We ran r²SCAN on Li₂Si (lithium silicide) (#62) and found that its formation energy per atom is -0.23 eV per atom.
When a (101̄) slab of PdPtZn intermetallic (#6) (outermost layer Zn, subsurface Pd, Zn and Pt and, on the other side, outermost layer Pd, subsurface Pt) is calculated with r²SCAN, the averaged surface energy E_surf is 1.64 J/m^2 and the mean direction-averaged surface stress (tensile positive) is 2.3 N/m.
When Ta3Fe2 (P4/mmm) is calculated with r²SCAN, the reflectivity for light of wavelength 450 nm is 54 %, the reflectivity for light of wavelength 550 nm is 54 %, the reflectivity for light of wavelength 633 nm is 54 % and the reflectivity for light of wavelength 650 nm is 55 %.
We ran r²SCAN on ordered Ge₀.₇₅Si₁.₂₅B₅ (#1) and found that its density ρ is 3.18 g/cc, its energy above the lowest-energy combination of other phases is 34 meV/atom and its atomisation energy per atom is 5.65 eV per atom.
We ran r2SCAN with HSE06 band edges on Si incorporated on the N sublattice in pyrite-type GeN₂ and found that its (+2/+3) CTL above the VBM is 0.08 eV, its (+2/+3) CTL below the CBM is 3.78 eV, its (+1/+2) CTL above the VBM is 0.32 eV, its (+1/+2) CTL below the CBM is 3.54 eV, its (0/+1) CTL above the VBM is 0.79 eV and its (0/+1) CTL below the CBM is 3.07 eV.
We ran r²SCAN on ScHf₂Pd₉ intermetallic (#123) and found that its average atomic basin volume of scandium from Bader analysis is 10.0 Å^3, its average atomic basin volume of hafnium from Bader analysis is 12.4 Å^3 and its average atomic basin volume of palladium from Bader analysis is 17.1 Å^3.
We ran r2SCAN+U on AgCuPuO₅ (silver copper plutonium oxide) (#15) and found that its per-atom electron population of the occupied Ag(4d) states is 9.7, its centre of gravity of the occupied Ag 4d states with respect to the top of the valence band is -2.25 eV, its per-atom electron population of the occupied Cu(3d) states is 9.2, its centre of gravity of the occupied Cu 3d states with respect to the top of the valence band is -3.97 eV, its per-atom electron population of the occupied Pu(6d) states is 1.6 and its centre of gravity of the occupied Pu 6d states with respect to the top of the valence band is -4.43 eV.
When La₃As₂Se (#71) is calculated with HISS (remark: without LO-TO splitting), the highest optical phonon frequency at Γ is 175 cm⁻¹.
We ran r²SCAN on Ti on Hf's site next to a vacancy of Hf in HfO2 (Pca21) (remark: Ti_Hf–v_Hf(+2) can rearrange into a lower defect; the host may rearrange around Ti_Hf–v_Hf(+2); the host may rearrange around Ti_Hf–v_Hf(0); Ti_Hf–v_Hf can rearrange into a lower defect) and found that its (0/+2) CTL above the VBM is -0.22 eV.
When SrZn2Ti2O7 (Imm2) (at 600 K) is calculated with r²SCAN, the phonon thermal conductivity is 3.0 W/(m·K), the lattice contribution to thermal conductivity in the isotopically pure limit is 3.0 W/(m·K), the κL at 100 nm grain size is 2.6 W/(m·K), the lattice thermal diffusivity is 0.95 mm²/s, the volumetric specific heat at constant volume is 3.17 MJ/(m³ K) and the heat-capacity-weighted anharmonic phonon linewidth as a percentage of frequency is 6.7.
We ran optB86b-vdW on 36H-carborundum and found that its theoretical VBM–CBM gap is 1.87 eV. In experiments on SiC (6H, P63mc), the band gap is 3.03 eV.
When BaSnTe₂ (barium tin telluride) (#14) (absolute temperature 300 K) is calculated with r2SCAN+rVV10, the phonon thermal conductivity is 0.95 W/(m·K), the lattice contribution to thermal conductivity in the isotopically pure limit is 0.96 W/(m·K), the κL at 100 nm grain size is 0.85 W/(m·K), the lattice thermal diffusivity is 0.87 mm²/s, the volumetric specific heat at constant volume is 1.09 MJ/(m³ K) and the heat-capacity-weighted anharmonic phonon linewidth as a percentage of frequency is 2.2.
We ran HSE06 on ordered Mg₀.₅Hg₀.₅S (#166) and found that its average volume per atom is 24.3 A^3/atom.
We ran r²SCAN on La2Pd4InP3 (P-4m2) and found that its bare conduction-electron plasma energy Ep is 3.18 eV, its smallest eigenvalue of the unscreened plasma frequency tensor is 2.34 eV, its lowest plasmon excitation energy is 14.00 eV, its solar-weighted absorptance of an optically thick sample is 50 %, its fraction of daylight transmitted by a 10-nm-thick film is 29 % and its hyperbolic bandwidth is 0.00 eV.
When spinel nickel orthogermanate (start: r²SCAN) is calculated with spin-polarised G0W0@r2SCAN (with r2SCAN+U's spin-orbit coupling added), the QP gap Eg (G0W0/r2SCAN, with spin-orbit interaction) is 3.66 eV, the CBM spin splitting (G0W0+SOC, r²SCAN starting point) is 0.00 eV and the energy of the lowest unoccupied d level above the conduction band minimum (G0W0 on r2SCAN, with SOC) is 0.87 eV.
We ran Boltzmann equation in r2SCAN+rVV10, with Br's mass set to 126.9 on tetragonal bismuthyl bromide (#129) (temperature: 300, mass of: Br, mass: 126.9) and found that its relative coherence contribution to the lattice thermal conductivity at room temperature (BTE, r2SCAN, one element's mass changed) is 3.29 %, its 4-phonon to total scattering rate ratio τ_4ph⁻¹/τ_tot⁻¹ for heat-carrying modes with one element's mass rescaled (phonon BTE, r2SCAN, 300 K) is 14.6 %, its Λ50 at room temperature (phonon BTE, r2SCAN, mass of one element changed) is 29.1 nm, its a-axis lattice thermal conductivity κ_lat at room temperature with mass substitution on one element (r2SCAN, phonon BTE) is 5.46 W/(m·K), its b-axis lattice thermal conductivity at room temperature (BTE, r2SCAN) with the atomic mass of one element changed is 5.46 W/(m·K) and its lattice thermal conductivity along the c axis at room temperature (BTE, r2SCAN, one element's mass modified) is 0.86 W/(m·K).
When SnBiCaNaTe₄ (#47) is calculated with r2SCAN+rVV10, the average volume per atom is 31.4 A^3/atom.
When a (102) slab of Dy₂AsS (#59) is calculated with r2SCAN+rVV10, the E_vac − EF is 2.88 eV.
When Hf₂RuCu intermetallic (#123) is calculated with r²SCAN, the rigidity modulus is 69.3 GPa, the tensile modulus is 183 GPa, the Poisson's coefficient ν is 0.32, the density ρ is 12.9 g/cc, the B is 167 GPa and the universal anisotropy index A^U is 0.05.
When FeCoNi2 (P4/mmm) is calculated with MACE-MPA-0 (machine-learned potential), the elastic modulus C44 is 128.5 GPa, the highest zone-center phonon frequency of the computed cell is 259.7 cm⁻¹, the VRH Poisson's ratio is 0.288, the longitudinal acoustic velocity (polycrystalline average) is 6.192 km/s, the polycrystalline shear wave velocity is 3.377 km/s and the θD^el is 500.9 K.
When δ-NbN(100) on a hexagonal WB₂(101̄2) substrate is calculated with r2SCAN+rVV10, the work of separation W_sep is 3.48 J/m^2, the shortest distance across the interface is 2.12 Å and the contact potential is -1.49 eV.
When Sc₂GaAlN₄ (scandium gallium aluminum nitride) (#123) (ε_biax = -1.2% in the (001) plane) is calculated with PET-OMat-S+D3(BJ) (machine-learned potential), the average volume per atom is 10.1 A^3/atom.
When Mg4FeRh5 (P4/mmm) is calculated with r²SCAN, the abs. cross section per particle volume (small sphere in water, 400–700 nm) is 18 μm²/μm³ and the abs. cross section per particle volume (small sphere in water, 700–1350 nm) is 6.1 μm²/μm³.
When interstitial Cu in K2Te (Fm-3m) (in the growth that favours it most) is calculated with r2SCAN+rVV10 with HSE06 band edges, the formation energy in the +3 charge state with the Fermi level at the valence band maximum is 1.12 eV, the formation energy in the +2 charge state with the Fermi level at the valence band maximum is 0.29 eV, the formation energy in the +1 charge state with the Fermi level at the valence band maximum is 0.27 eV and the formation energy in the -1 charge state with the Fermi level at the valence band maximum is 4.64 eV.
When Ni₃As₂Se₂ (#12) is calculated with r²SCAN, the reflectivity for light of wavelength 450 nm is 52 %, the reflectivity for light of wavelength 550 nm is 60 %, the reflectivity for light of wavelength 633 nm is 62 % and the reflectivity for light of wavelength 650 nm is 63 %.
We ran r2SCAN+SOC on negative charge carriers (e⁻) in BaNaSbS₃ (#14) and found that its highest power factor normalised by the relaxation time at room temperature is 9.7 ×10¹⁰ W/(m K² s), its highest power factor normalised by the relaxation time at 600 K is 20 ×10¹⁰ W/(m K² s) and its highest power factor normalised by the relaxation time at 900 K is 28 ×10¹⁰ W/(m K² s).
When Nb₅Mn₄Fe intermetallic (#123) is calculated with r²SCAN, the rigidity modulus is 93.4 GPa, the tensile modulus is 245 GPa, the Poisson's coefficient ν is 0.31, the density ρ is 8.61 g/cc, the B is 219 GPa and the universal anisotropy index A^U is 0.48.
When Zr₆MoZn intermetallic (#139) is calculated with r²SCAN, the average atomic basin volume of zirconium from Bader analysis is 20.3 Å^3, the average atomic basin volume of molybdenum from Bader analysis is 25.0 Å^3 and the average atomic basin volume of zinc from Bader analysis is 19.7 Å^3.
We ran HSE06 on RbAc₂US₆ (rubidium actinium uranium sulfide) (#146) and found that its theoretical VBM–CBM gap is 2.65 eV.
We ran r2SCAN+rVV10 shifted to the HSE06 gap on HgSnCl₄ (mercury tin chloride) (#15) and found that its b-axis refractive index at 589 nm is 2.01, its refractive index at 589 nm nearly normal to the ab plane is 2.04 and its n(589 nm) at 7° from the a axis is 2.27.
When ordered In₀.₅Ga₀.₅O (#166) is calculated with r²SCAN, the per-axis rms displacement of In atoms from equilibrium at 0 K is 0.037 Å, the per-axis rms displacement of Ga atoms from equilibrium at 0 K is 0.036 Å and the per-axis rms displacement of O atoms from equilibrium at 0 K is 0.051 Å.
We ran r²SCAN on V12Pt3Al (Pmmm) and found that its Al-site Vzz is 0.26 ×10²¹ V/m², its asymmetry parameter of the electric field gradient at Al is 0.12, its Al quadrupolar coupling constant CQ (absolute value) is 0.936 MHz and its highest-frequency Al NQR line is 0.280 MHz.